Simulation summary

compound; space group; system; method; photoluminescence linewidth at 300 K for recombination of a conduction-band electron with the defect in charge state 0 [eV]
Ga4CaBaO8; Imm2, orthorhombic; point defect Mg_Ga; r²SCAN with HSE06 band edges; 0.75